Computed values

r²SCAN + spin-orbit coupling run on niobium(III) oxide in C2/c, #15 (remark: The undoped crystal's own electrons and holes change the coefficient by 10 μV/K or more up to 10²¹ per cm³ at 300 K, up to 10²¹ at 600 K and up to 10²¹ at 900 K, and the second set's often at heavier doping and lower temperature too. Those values, of which some even have their sign reversed, hang on the overlap, and on giving electrons and holes the same relaxation time. r2SCAN can close a real gap. HSE06 gives these bands no gap) finished: intrinsic thermopower at 300 K = 2 μV K⁻¹, intrinsic thermopower at 600 K = 0 μV K⁻¹, intrinsic thermopower at 900 K = -1 μV K⁻¹